First-principles data

r²SCAN gives CaZn6Ga2 in P4/mmm a hyperbolic bandwidth of 0.00 eV and a mean imaginary part of the interband dielectric function from 800 to 2500 nm of 35. r2SCAN+U on a learned potential's paths predicts that O vacancy migration in triclinic Sr3LaMn2W2O12 in P1 (ion charge: -2, path: the easiest that leads in all three directions) has an activation energy for migration in all three dimensions of 1.31 eV. r2SCAN+rVV10 predicts that monoclinic Hg(C5H3N6)2·2H2O in P21/c has a modulus of rigidity (G) of 6 GPa and a Young's modulus of 17 GPa. r²SCAN gives orthorhombic LaIrPtIn5 in Imm2 an elastic constant C44 of 37.1 GPa, an elastic constant C55 of 34.7 GPa and an elastic constant C66 of 44.7 GPa. r²SCAN gives orthorhombic Y2Pd5Cu in Pbam a bulk resistivity times mean free path along the axis where the product is largest of 24.9 ×10⁻¹⁶ Ω m². HSE predicts that monoclinic Rb2VI4Br2 in C2/m has a largest magnitude of the magnetisation integrated over one V-centred atomic sphere of 1.10 μB. G0W0@r2SCAN, before the exciton predicts that monoclinic In5As3S3 in Cm has a calculated G0W0 band gap without excitonic effects of 1.57 eV. r2SCAN+rVV10 predicts that rhombohedral Tl4Dy3ScS8 in R-3m (remark: 4f levels left out) has an energy above the hull (EAH) of 9 meV atom⁻¹, a ρ_calc of 6.68 g/cm^3 and a heat of formation with spin-orbit effects included of -1.663 eV per atom.